{"compound": "K3AuO(110) [Pm-3m] deposited on Cu2SnS3(010) [Cc]", "method": "r2SCAN+rVV10 with HSE06 band edges", "valence offset (film less substrate) [eV]": -0.0756, "conduction offset (film less substrate) [eV]": 0.729}